Calculated properties

| crystal | symmetry | case | method | result |
|---|---|---|---|---|
| quadruple perovskite SrCu3Fe4O12 (211) | - | O-terminated, with SrFe (out of SrCuFe2), O, O and O beneath and, on the other side, O-terminated, with CuFe (out of SrCuFe2) and O beneath | r2SCAN meta-GGA | mean specific surface energy 1.14 J/m^2; azimuthally averaged mean surface stress (tensile > 0) 0.4 N/m |
| Ag2InGaTe2Se2 | C2 | (110) surface, ending in Ag over Te and, on the other side, ending in Se over Ga | r2SCAN+rVV10 | mean specific surface energy 0.39 J/m^2; azimuthally averaged mean surface stress (tensile > 0) 0.3 N/m |
| MnSn3 | Cmce | (001) surface, ending in 4 Sn over Sn and, on the other side, ending in Sn over 2 Mn | r2SCAN meta-GGA | mean specific surface energy 0.69 J/m^2; azimuthally averaged mean surface stress (tensile > 0) -0.1 N/m |
| La8Nb7O22 (110) | Ccc2 | O-terminated, with LaNbO2 beneath and, on the other side, O-terminated, with NbO beneath | r2SCAN meta-GGA | mean specific surface energy 1.63 J/m^2; azimuthally averaged mean surface stress (tensile > 0) 1.1 N/m |
| LiSmGe (10-10) | P-62m | Ge-terminated, with Sm beneath and, on the other side, Li-terminated, with LiSmGe beneath | r2SCAN meta-GGA | mean specific surface energy 1.28 J/m^2; azimuthally averaged mean surface stress (tensile > 0) 0.4 N/m |
| LaNi3 | R-3m | (0001) surface, ending in Ni over La and, on the other side, ending in La over 3 Ni | r2SCAN meta-GGA | mean specific surface energy 1.09 J/m^2; azimuthally averaged mean surface stress (tensile > 0) 3.3 N/m |
| CaPtCuSi2 (001) | I-4m2 | Ca-terminated, with Si beneath and, on the other side, Si-terminated, with PtCu beneath | r2SCAN meta-GGA | mean specific surface energy 1.43 J/m^2; azimuthally averaged mean surface stress (tensile > 0) 0.4 N/m |
| AgZnAl2 (0001) | R-3m | Zn-terminated, with Al beneath and, on the other side, Al-terminated, with Ag beneath | r2SCAN meta-GGA | mean specific surface energy 1.10 J/m^2; azimuthally averaged mean surface stress (tensile > 0) 4.6 N/m |
| C14H12CdN8S2 (011) | P-1 | terminated by S (out of CS), with C (out of CH), N (out of HN), Cd, HN, CH, H, CS and H beneath and, on the other side, terminated by H (out of HN), with H (out of CH), H, C (out of CS) and H beneath | r2SCAN+rVV10 | mean specific surface energy 0.19 J/m^2; azimuthally averaged mean surface stress (tensile > 0) 0.2 N/m |
| Li2MgIr (111) | P-43m | terminated by a half layer of Li, with LiMg3 beneath and, on the other side, terminated by a half layer of Li, with Li beneath | r2SCAN meta-GGA | mean specific surface energy 1.03 J/m^2; azimuthally averaged mean surface stress (tensile > 0) 1.3 N/m |
| SrRh2 | Fd-3m | (100) surface, ending in Sr over 2 Rh and, on the other side, ending in 2 Rh over Sr | r2SCAN meta-GGA | mean specific surface energy 1.42 J/m^2; azimuthally averaged mean surface stress (tensile > 0) 1.7 N/m |
| HoFe4Al8 (101) | I4/mmm | Al-terminated, with Fe2Al2 beneath and, on the other side, Al-terminated, with HoFe2Al2 beneath | r2SCAN meta-GGA | mean specific surface energy 1.85 J/m^2; azimuthally averaged mean surface stress (tensile > 0) 0.5 N/m |
| Bi2CuSnS5 (010) | Cmc21 | Bi-terminated, with S beneath and, on the other side, S-terminated, with Bi beneath | r2SCAN meta-GGA | mean specific surface energy 0.28 J/m^2; azimuthally averaged mean surface stress (tensile > 0) -0.3 N/m |
| Cd2SnSiP4 (001) | I-4 | terminated by a half layer of P, with CdSi beneath and, on the other side, terminated by a half layer of P, with CdSn beneath | r2SCAN meta-GGA | mean specific surface energy 0.91 J/m^2; occupied surface-state energy relative to the VBM 0.34 eV; depth of empty surface states below the conduction band minimum 0.47 eV; azimuthally averaged mean surface stress (tensile > 0) 1.2 N/m |
| Sr2Pt3In4 (11-20) | P-62m | terminated by a half layer of In, with 2 Sr beneath and, on the other side, terminated by a half layer of In, with Sr2In beneath | r2SCAN meta-GGA | mean specific surface energy 0.95 J/m^2; azimuthally averaged mean surface stress (tensile > 0) 0.7 N/m |
| hexagonal ReB2 (10-11) | - | B-terminated, with Re beneath and, on the other side, B-terminated, with B beneath | r2SCAN meta-GGA | mean specific surface energy 3.93 J/m^2; azimuthally averaged mean surface stress (tensile > 0) 0.8 N/m |
| Pt2In3 (10-10) | P-3m1 | PtIn-terminated, with PtIn beneath and, on the other side, In-terminated, with PtIn beneath | r2SCAN meta-GGA | mean specific surface energy 1.03 J/m^2; azimuthally averaged mean surface stress (tensile > 0) 1.5 N/m |
| Sr3EuRhO6 (02-21) | R-3c | O-terminated, with O, SrEuO (out of SrEuO2) and O beneath and, on the other side, terminated by O (out of SrEuO2), with Sr2Rh, O, O and SrEuO2 beneath | r2SCAN meta-GGA | mean specific surface energy 1.38 J/m^2; azimuthally averaged mean surface stress (tensile > 0) 0.4 N/m |
| Sr2Au3InGe4 (100) | P-4m2 | SrAuInGe2-terminated, with SrAu2Ge2 beneath and, on the other side, SrAu2Ge2-terminated, with SrAuInGe2 beneath | r2SCAN meta-GGA | mean specific surface energy 0.74 J/m^2; azimuthally averaged mean surface stress (tensile > 0) 1.9 N/m |
| LaNi2Rh3 (0001) | P6/mmm | terminated by 3 Rh, with LaNi2 beneath and, on the other side, LaNi2-terminated, with 3 Rh beneath | r2SCAN meta-GGA | mean specific surface energy 2.22 J/m^2; azimuthally averaged mean surface stress (tensile > 0) 1.6 N/m |
| Sr3GaAlSn2 (001) | Imm2 | Sr-terminated, with Sn beneath | r2SCAN meta-GGA | mean specific surface energy 0.40 J/m^2; azimuthally averaged mean surface stress (tensile > 0) 0.6 N/m |
| filled skutterudite LaFe4P12 (211) | - | P-terminated, with Fe (out of Fe2P2), P, P and P beneath and, on the other side, P-terminated, with FeP2 (out of Fe2P2) and P beneath | r2SCAN meta-GGA | mean specific surface energy 1.83 J/m^2; azimuthally averaged mean surface stress (tensile > 0) 0.1 N/m |
| In4GeS3 (101) | I4/mmm | InGe-terminated, with InS beneath and, on the other side, InS-terminated, with InS and InS beneath | r2SCAN meta-GGA | mean specific surface energy 0.46 J/m^2; azimuthally averaged mean surface stress (tensile > 0) 0.8 N/m |
| Cu2ZrIn | Fm-3m | (111) surface, ending in Zr over Cu and, on the other side, ending in Cu over In | r2SCAN meta-GGA | mean specific surface energy 1.73 J/m^2; azimuthally averaged mean surface stress (tensile > 0) 1.7 N/m |
| TaMnFeAl (100) | F-43m | MnFe-terminated, with TaAl beneath and, on the other side, TaAl-terminated, with MnFe beneath | r2SCAN meta-GGA | mean specific surface energy 2.29 J/m^2; azimuthally averaged mean surface stress (tensile > 0) 3.2 N/m |
| CrPd5As (101) | P4/mmm | Pd-terminated, with Pd and Pd beneath and, on the other side, Pd-terminated, with Pd and CrAs beneath | r2SCAN meta-GGA | mean specific surface energy 1.49 J/m^2; azimuthally averaged mean surface stress (tensile > 0) 1.3 N/m |
| Hf5B6 (021) | Cmmm | Hf-terminated, with Hf, Hf, Hf and B beneath and, on the other side, Hf-terminated, with B beneath | r2SCAN meta-GGA | mean specific surface energy 3.31 J/m^2; azimuthally averaged mean surface stress (tensile > 0) 2.4 N/m |
| brownmillerite Ca2MnAlO5 (101) | - | Mn-terminated, with CaO2 beneath and, on the other side, Ca-terminated, with O beneath | r2SCAN meta-GGA | mean specific surface energy 1.44 J/m^2; azimuthally averaged mean surface stress (tensile > 0) -0.4 N/m |
| Pt3Al | I4/mcm | (001) surface, ending in PtAl over 2 Pt and, on the other side, ending in 2 Pt over PtAl | r2SCAN meta-GGA | mean specific surface energy 2.07 J/m^2; azimuthally averaged mean surface stress (tensile > 0) 2.9 N/m |
| Mn2CoSn (112) | Imm2 | Mn2CoSn-terminated, with Mn2CoSn beneath | r2SCAN meta-GGA | mean specific surface energy 1.03 J/m^2; azimuthally averaged mean surface stress (tensile > 0) 2.2 N/m |
| Ba3InGaSn2 (101) | Imm2 | Ga-terminated, with In beneath and, on the other side, Ba-terminated, with Sn, Ba, Sn, Ba and In beneath | r2SCAN meta-GGA | mean specific surface energy 0.69 J/m^2; azimuthally averaged mean surface stress (tensile > 0) 0.7 N/m |
| Rb3Tm2Cu4Br13 | Pn-3 | (100) surface, ending in Rb3Br4 (out of Rb3Br5) over 2 Cu and, on the other side, ending in Br (out of Rb3Br5) over 2 Cu | r2SCAN+rVV10 | mean specific surface energy 0.33 J/m^2; occupied surface-state energy relative to the VBM 0.15 eV; azimuthally averaged mean surface stress (tensile > 0) 0.3 N/m |